| Formula | Space group | Theory | Inverse screening length [Å⁻¹] |
|---|---|---|---|
| orthorhombic CsYSiS₄ | P2₁2₁2₁, No. 19 | a fit to the RPA's screening (on r²SCAN's bands) | 1.24 |
| cubic FrCs₃Cl₄ | Im3̄m, No. 229 | a fit to the RPA's screening (on r²SCAN's bands) | 1.27 |
| monoclinic Li₄AgCl₅ | C2/m, No. 12 | a fit to the RPA's screening (on r²SCAN's bands) | 1.31 |
| cubic NaMgSb | F4̄3m, No. 216 | a fit to the RPA's screening (on r²SCAN's bands) | 1.05 |
| NaI | Fm-3m | a fit to the RPA's screening (on r²SCAN's bands) | 1.12 |
| monoclinic rubidium dichloroiodide | P2₁/c, No. 14 | a fit to the RPA's screening (on r²SCAN's bands) | 1.20 |
| AlSeCl | Pnma | a fit to the RPA's screening (on r²SCAN's bands) | 1.20 |
| tetragonal ordered Mg₀.₈Zn₀.₂O | I4/m, No. 87 | a fit to the RPA's screening (on r²SCAN's bands) | 1.47 |
| thiogallate-type cadmium aluminum selenide | - | a fit to the RPA's screening (on r²SCAN's bands) | 1.19 |
| cubic CeMgF₆ | Fm3̄m, No. 225 | a fit to the RPA's screening (on r²SCAN's bands) | 1.31 |
| monoclinic ordered GeSe₀.₅S₀.₅ | P2₁/m, No. 11 | a fit to the RPA's screening (on r²SCAN's bands) | 1.24 |